Calculated properties

YTi3O6 (Ia-3)
functional: r2SCAN+U
unit cell volume: 953.6 Å³
number of formula units Z: 8

NdRe6Si2 (I4/mmm)
functional: GGA-PBEsol
conventional cell volume (Z = 2): 289.6 Å³

Ga4AlBSb6 (P3m1)
functional: GGA-PBEsol
cell volume V (12 atoms): 321.7 Å³

Cu3GaO6 (Pc)
functional: r²SCAN
volume of the unit cell (Z = 2): 189.2 Å³